Computed values

Compound & Symmetry & Functional & Remark & Result \\
\hline
La$_{4}$S$_{4}$Te$_{3}$ & C2/m & r2SCAN with spin–orbit coupling & - & intrinsic σ/τ along the most conductive axis at 900 K 0.00040 ×10¹⁸ per Ω m s; undoped σ/τ along the second-best conducting axis at 900 K 3.2e-05 ×10¹⁸ per Ω m s; electrical conductivity divided by relaxation time (undoped, third-best conducting axis, 900 K) 1.3e-05 ×10¹⁸ per Ω m s \\
MgCdSi2As4 & I-4 & r2SCAN with spin–orbit coupling & - & intrinsic conductivity normalised by the relaxation time τ at 900 K 0.00049 ×10¹⁸ per Ω m s \\
α-As & - & r2SCAN with spin–orbit coupling & The undoped crystal's own electrons and holes change the coefficient by 10 μV/K or more up to 10²⁰ per cm³ at 300 K, up to 10²¹ at 600 K and up to 10²¹ at 900 K, and the second set's often at heavier doping and lower temperature too. Those values hang on the overlap, and on giving electrons and holes the same relaxation time. r2SCAN can close a real gap. HSE06 gives these bands no gap & σ$_{aa}$/τ at zero doping and T = 300 K 130 ×10¹⁸ per Ω m s; σ$_{aa}$/τ at zero doping and T = 600 K 130 ×10¹⁸ per Ω m s; σ$_{aa}$/τ at zero doping and T = 900 K 140 ×10¹⁸ per Ω m s; σ$_{cc}$/τ at zero doping and T = 300 K 120 ×10¹⁸ per Ω m s; σ$_{cc}$/τ at zero doping and T = 600 K 120 ×10¹⁸ per Ω m s; σ$_{cc}$/τ at zero doping and T = 900 K 120 ×10¹⁸ per Ω m s \\
Cu2ZrTeSeS & C2/m & r2SCAN with spin–orbit coupling & The undoped crystal's own electrons and holes change the coefficient by 10 μV/K or more up to 10¹⁹ per cm³ at 600 K and up to 10¹⁹ at 900 K, and the second set's often at heavier doping and lower temperature too. Those values hang on the gap, and on giving electrons and holes the same relaxation time. r2SCAN usually makes a gap too narrow. HSE06 gives these bands a gap of 0.70 eV & electrical conductivity divided by relaxation time (undoped, third-best conducting axis, 300 K) 0.0022 ×10¹⁸ per Ω m s; electrical conductivity divided by relaxation time (undoped, third-best conducting axis, 600 K) 0.088 ×10¹⁸ per Ω m s; electrical conductivity divided by relaxation time (undoped, third-best conducting axis, 900 K) 0.35 ×10¹⁸ per Ω m s \\
CdGeIn$_{2}$N$_{4}$ & I$\bar{4}$2m & r2SCAN with spin–orbit coupling & The undoped crystal's own electrons and holes change the coefficient by 10 μV/K or more up to 10¹⁹ per cm³ at 600 K and up to 10²⁰ at 900 K, and the second set's often at heavier doping and lower temperature too. Those values, of which some even have their sign reversed, hang on the gap, and on giving electrons and holes the same relaxation time. r2SCAN usually makes a gap too narrow. HSE06 gives these bands a gap of 1.16 eV & σ$_{aa}$/τ at zero doping and T = 300 K 0.00029 ×10¹⁸ per Ω m s; σ$_{aa}$/τ at zero doping and T = 600 K 0.093 ×10¹⁸ per Ω m s; σ$_{aa}$/τ at zero doping and T = 900 K 0.71 ×10¹⁸ per Ω m s; σ$_{cc}$/τ at zero doping and T = 300 K 0.00037 ×10¹⁸ per Ω m s; σ$_{cc}$/τ at zero doping and T = 600 K 0.11 ×10¹⁸ per Ω m s; σ$_{cc}$/τ at zero doping and T = 900 K 0.83 ×10¹⁸ per Ω m s \\
Ag$_{2}$HgSe$_{2}$SiTe$_{2}$ & C2 & HSE06 with spin–orbit coupling & - & intrinsic σ/τ along the most conductive axis at 600 K 0.00065 ×10¹⁸ per Ω m s; intrinsic σ/τ along the most conductive axis at 900 K 0.023 ×10¹⁸ per Ω m s; undoped σ/τ along the second-best conducting axis at 600 K 0.00059 ×10¹⁸ per Ω m s; undoped σ/τ along the second-best conducting axis at 900 K 0.023 ×10¹⁸ per Ω m s; electrical conductivity divided by relaxation time (undoped, third-best conducting axis, 600 K) 0.00050 ×10¹⁸ per Ω m s; electrical conductivity divided by relaxation time (undoped, third-best conducting axis, 900 K) 0.018 ×10¹⁸ per Ω m s \\
BiPSnSr$_{2}$ & P2$_{1}$/m & r2SCAN with spin–orbit coupling & The undoped crystal's own electrons and holes change the coefficient by 10 μV/K or more up to 10¹⁹ per cm³ at 600 K and up to 10²⁰ at 900 K, and the second set's often at heavier doping and lower temperature too. Those values, of which some even have their sign reversed, hang on the gap, and on giving electrons and holes the same relaxation time. r2SCAN usually makes a gap too narrow. HSE06 gives these bands a gap of 0.40 eV & electrical conductivity divided by relaxation time (undoped, third-best conducting axis, 300 K) 0.0011 ×10¹⁸ per Ω m s; electrical conductivity divided by relaxation time (undoped, third-best conducting axis, 600 K) 0.063 ×10¹⁸ per Ω m s; electrical conductivity divided by relaxation time (undoped, third-best conducting axis, 900 K) 0.30 ×10¹⁸ per Ω m s \\
Ag2GeSeS2 & Cmc21 & HSE06 with spin–orbit coupling & - & intrinsic conductivity normalised by the relaxation time τ at 900 K 0.00091 ×10¹⁸ per Ω m s \\
K3BAs2 & C2/c & r2SCAN with spin–orbit coupling & - & intrinsic conductivity normalised by the relaxation time τ at 900 K 0.00012 ×10¹⁸ per Ω m s \\
Cu$_{4}$Mo$_{5}$O$_{17}$ & P$\bar{1}$ & r2SCAN with spin–orbit coupling & The undoped crystal's own electrons and holes change the coefficient by 10 μV/K or more up to 10¹⁸ per cm³ at 600 K and up to 10²⁰ at 900 K, and the second set's often at heavier doping and lower temperature too. Those values, of which some even have their sign reversed, hang on the gap, and on giving electrons and holes the same relaxation time. r2SCAN usually makes a gap too narrow. HSE06 gives these bands a gap of 1.66 eV; The holes are so heavy that they may hop rather than move in bands, which the calculation assumes & intrinsic conductivity normalised by the relaxation time τ at 600 K 0.0011 ×10¹⁸ per Ω m s; intrinsic conductivity normalised by the relaxation time τ at 900 K 0.022 ×10¹⁸ per Ω m s \\
AuCoS$_{2}$ & R$\bar{3}$m & r2SCAN with spin–orbit coupling & The undoped crystal's own electrons and holes change the coefficient by 10 μV/K or more up to 10¹⁹ per cm³ at 600 K and up to 10²⁰ at 900 K, and the second set's often at heavier doping and lower temperature too. Those values, of which some even have their sign reversed, hang on the gap, and on giving electrons and holes the same relaxation time. r2SCAN usually makes a gap too narrow. HSE06 gives these bands a gap of 1.19 eV & σ$_{aa}$/τ at zero doping and T = 300 K 0.00029 ×10¹⁸ per Ω m s; σ$_{aa}$/τ at zero doping and T = 600 K 0.082 ×10¹⁸ per Ω m s; σ$_{aa}$/τ at zero doping and T = 900 K 0.75 ×10¹⁸ per Ω m s; σ$_{cc}$/τ at zero doping and T = 300 K 0.00060 ×10¹⁸ per Ω m s; σ$_{cc}$/τ at zero doping and T = 600 K 0.16 ×10¹⁸ per Ω m s; σ$_{cc}$/τ at zero doping and T = 900 K 1.4 ×10¹⁸ per Ω m s \\
orthorhombic antiperovskite Ca$_{3}$GeO & Pnma & HSE06 with spin–orbit coupling & - & σ$_{cc}$/τ at zero doping and T = 300 K 4.2e-06 ×10¹⁸ per Ω m s; σ$_{cc}$/τ at zero doping and T = 600 K 0.0074 ×10¹⁸ per Ω m s; σ$_{cc}$/τ at zero doping and T = 900 K 0.12 ×10¹⁸ per Ω m s \\
Ag2HgGeSe2S2 & Fmm2 & r2SCAN with spin–orbit coupling & The undoped crystal's own electrons and holes change the coefficient by 10 μV/K or more up to 10¹⁸ per cm³ at 300 K, up to 10¹⁹ at 600 K and up to 10²⁰ at 900 K, and the second set's often at heavier doping and lower temperature too. Those values, of which some even have their sign reversed, hang on the gap, and on giving electrons and holes the same relaxation time. r2SCAN usually makes a gap too narrow. HSE06 gives these bands a gap of 0.82 eV & intrinsic conductivity normalised by the relaxation time τ at 300 K 0.023 ×10¹⁸ per Ω m s; intrinsic conductivity normalised by the relaxation time τ at 600 K 0.53 ×10¹⁸ per Ω m s; intrinsic conductivity normalised by the relaxation time τ at 900 K 1.7 ×10¹⁸ per Ω m s \\
Hf$_{2}$S$_{6}$Ti & C2/m & r2SCAN with spin–orbit coupling & The undoped crystal's own electrons and holes change the coefficient by 10 μV/K or more up to 10¹⁸ per cm³ at 600 K and up to 10¹⁹ at 900 K, and the second set's often at heavier doping and lower temperature too. Those values hang on the gap, and on giving electrons and holes the same relaxation time. r2SCAN usually makes a gap too narrow. HSE06 gives these bands a gap of 1.28 eV & intrinsic σ/τ along the most conductive axis at 600 K 0.025 ×10¹⁸ per Ω m s; intrinsic σ/τ along the most conductive axis at 900 K 0.41 ×10¹⁸ per Ω m s; undoped σ/τ along the second-best conducting axis at 600 K 0.022 ×10¹⁸ per Ω m s; undoped σ/τ along the second-best conducting axis at 900 K 0.32 ×10¹⁸ per Ω m s; electrical conductivity divided by relaxation time (undoped, third-best conducting axis, 600 K) 0.0079 ×10¹⁸ per Ω m s; electrical conductivity divided by relaxation time (undoped, third-best conducting axis, 900 K) 0.17 ×10¹⁸ per Ω m s \\
InSbSe$_{2}$ & R$\bar{3}$m & HSE06 with spin–orbit coupling & - & σ$_{aa}$/τ at zero doping and T = 300 K 16 ×10¹⁸ per Ω m s; σ$_{aa}$/τ at zero doping and T = 600 K 24 ×10¹⁸ per Ω m s; σ$_{aa}$/τ at zero doping and T = 900 K 38 ×10¹⁸ per Ω m s; σ$_{cc}$/τ at zero doping and T = 300 K 12 ×10¹⁸ per Ω m s; σ$_{cc}$/τ at zero doping and T = 600 K 20 ×10¹⁸ per Ω m s; σ$_{cc}$/τ at zero doping and T = 900 K 34 ×10¹⁸ per Ω m s \\
Ga2SbAs & I-42d & HSE06 with spin–orbit coupling & - & intrinsic conductivity normalised by the relaxation time τ at 600 K 0.00020 ×10¹⁸ per Ω m s; intrinsic conductivity normalised by the relaxation time τ at 900 K 0.010 ×10¹⁸ per Ω m s \\